Calculated properties

[r2SCAN meta-GGA] tetragonal Hf3B (hafnium boride) in P42/n: theoretical density = 13.06 g/cc, decomposition energy (negative if stable) = 161 meV atom⁻¹, cohesive energy of the solid = 6.56 eV/atom, electronic density of states at the Fermi level N(EF) = 0.72 per eV per atom
[r2SCAN+rVV10] tetragonal Cl1 Gd1 Te1 in P4/nmm: principal component of the electric field gradient at the gadolinium site = -3.14 ×10²¹ V/m², ηQ(Gd) = 0.01, unsigned quadrupole coupling constant (QCC) of Gd = 96.4 MHz, highest Gd NQR frequency = 48.2 MHz, principal component of the electric field gradient at the tellurium site = -8.66 ×10²¹ V/m², ηQ(Te) = 0.01
[HSE06+SOC] orthorhombic Ag2PdO2 (silver palladium oxide) in Immm: undoped a-axis Seebeck coefficient at 600 K = 270 μV K⁻¹, undoped a-axis Seebeck coefficient at 900 K = 90 μV K⁻¹, b-axis Seebeck coefficient αb (undoped, T = 600 K) = -350 μV K⁻¹, b-axis Seebeck coefficient αb (undoped, T = 900 K) = -215 μV K⁻¹, thermoelectric power of the undoped crystal parallel to the c axis at 600 K = -755 μV K⁻¹, thermoelectric power of the undoped crystal parallel to the c axis at 900 K = -478 μV K⁻¹
[r2SCAN shifted to the HSE06 gap+SOC] monoclinic LiCaNpO5 (lithium calcium neptunium oxide) in C2/c: n(0) = 2.01, high-frequency dielectric constant ε∞ = 4.05, index of refraction at 589 nm = 2.09, birefringence in the long-wavelength limit = 0.073, birefringence Δn at 589 nm = 0.045, photon energy hν at the 1 per micron onset of direct absorption = 2.88 eV